First-principles data

When C8H10BrN3O2 (space group Cc) is calculated with r2SCAN+rVV10, the electron effective mass m* is 3.80 m_0.

When P on Si's site in AgCuCdSiS4 (space group I-4) is calculated with HSE06 (remark: further charges may be stable), the charge-state transition level (+1/-1) referenced to the VBM is 1.92 eV and the charge-state transition level (+1/-1) under the CBM is 0.20 eV.

We ran r2SCAN on intermetallic MgZrHg$_{2}$ (space group P4/mmm, No. 123) and found that its formation enthalpy is -0.3 eV atom⁻¹.

When Ba4SrPd2 (space group Ima2) is calculated with r2SCAN, the density of states at the Fermi level is 0.67 per eV per atom.